{"formula": "C11b molybdenum disilicide (MoSi2)", "xc": "PET-MAD corrected by r2SCAN, by thermodynamic integration", "m.p. [K]": 2312, "enthalpy of fusion from a DFT-corrected potential [kJ/mol]": 164.7, "ΔV/V on melting (DFT-corrected MLIP) [%]": 15.5, "measured": "melting point = 2025 °C (C11b)"}